DFT results

SbAlP2 [P3m1]; PET-OMAD-S (machine-learned potential); lowest zone-center optical phonon frequency (negative if imaginary): 42.82 cm-1